* MgS (F-43m): r2SCAN shifted to the HSE06 gap onset of direct absorption at 10 per μm 5.48 eV, direct absorption at 589 nm 0.00 per μm, efficiency of an ideal solar cell 0.5 μm thick by direct absorption 0.0 %
* Rb2ZnMnF6 (Fm-3m): r2SCAN+U shifted to the HSE06 gap onset of direct absorption at 10 per μm 7.19 eV, direct absorption at 589 nm 0.00 per μm, efficiency of an ideal solar cell 0.5 μm thick by direct absorption 0.0 %
* Fr2YAgI6 (Fm-3m): r2SCAN+rVV10 shifted to the HSE06 gap onset of direct absorption at 10 per μm 4.00 eV, direct absorption at 589 nm 0.00 per μm, efficiency of an ideal solar cell 0.5 μm thick by direct absorption 0.1 %
* Rb2NaCeCl6 (Fm-3m): r2SCAN+U shifted to the HSE06 gap onset of direct absorption at 10 per μm 7.93 eV, direct absorption at 589 nm 0.00 per μm, efficiency of an ideal solar cell 0.5 μm thick by direct absorption 0.0 %
* Cs2NaLuAt6 (Fm-3m): r2SCAN shifted to the HSE06 gap + spin-orbit coupling onset of direct absorption at 10 per μm 3.14 eV, direct absorption at 589 nm 0.00 per μm, efficiency of an ideal solar cell 0.5 μm thick by direct absorption 6.2 %
* double perovskite barium dysprosium niobate: r2SCAN shifted to the HSE06 gap onset of direct absorption at 10 per μm 4.90 eV, direct absorption at 589 nm 0.00 per μm, efficiency of an ideal solar cell 0.5 μm thick by direct absorption 0.0 %
* rubidium aluminate (Fd-3m): r2SCAN shifted to the HSE06 gap onset of direct absorption at 10 per μm 7.30 eV, direct absorption at 589 nm 0.00 per μm, efficiency of an ideal solar cell 0.5 μm thick by direct absorption 0.0 %
* Li6CoBr8 (Fm-3m): r2SCAN+U shifted to the HSE06 gap onset of direct absorption at 10 per μm 4.86 eV, direct absorption at 589 nm 0.00 per μm, efficiency of an ideal solar cell 0.5 μm thick by direct absorption 0.0 %
* Cs3AgSe (P2_1/m): r2SCAN+rVV10 shifted to the HSE06 gap onset of direct absorption at 10 per μm 0.63 eV, efficiency of an ideal solar cell 0.5 μm thick by direct absorption 0.7 %